Rh2NiMn in P4/mmm / r2SCAN / mean Bader basin volume (Mn): 9.7 Å³ / mean Bader basin volume (Ni): 11.1 Å³ / mean Bader basin volume (Rh): 15.4 Å³
BaTiO3 in P21/m, (001) surface, 12.6 Å film / PBEsol / surface energy: 0.38 J/m²
SnScAgO4 in I-4 / rVV10 / volume: 18.3 Å³ per atom
low quartz (silicon dioxide), sulfur substituting for oxygen adjacent to an oxygen interstitial / HSE06 / net spin moment (charge +1): 1 μB / net spin moment (charge 0): 0 μB / net spin moment (charge -2): 0 μB
ZrMg12Sc3 in P4/mmm / r2SCAN / permittivity at 633 nm (ε1): -4.3 / permittivity at 633 nm (ε2): 17
Cu2Gd2O5 in Pbam / r2SCAN / energy of formation: -2.35 eV per atom
Zn6Au2Pd in C2/m / r2SCAN / unscreened plasma energy of free electrons: 7.07 eV / least unscreened plasma energy over polarisations: 5.79 eV / lowest plasmon: 11.64 eV / plasmonic quality −ε1/ε2 at 633 nm: 0.58 / sunlight absorbed by an opaque piece: 27 % / daylight through a 10 nm film: 19 %
Mg(10-10) on top of La2Si2O7(001), coincidence cell 3 / r2SCAN+rVV10 / shortest distance across: 2.01 Å / interface dipole: 1.05 eV
ZrSc3H4S2 in P3m1, (01-13)-oriented surface / PBEsol / surface energy: 1.16 J/m²
MnBi3Ag3Se8 in R-3m / r2SCAN+rVV10 / energy of formation: -0.36 eV per atom
YbKFr2I6 in Fm-3m / r2SCAN+rVV10 / largest spin moment within a sphere: 0.70 μB
Rh7Sc4Ge6 in Im-3m / r2SCAN / bulk modulus: 166 GPa